Simulation summary

According to r2SCAN, of the electrons alone, at long wavelengths, PbGe2S3 (P21/c) has an optical anisotropy Δn of 0.166 and a refractive index of 3.195.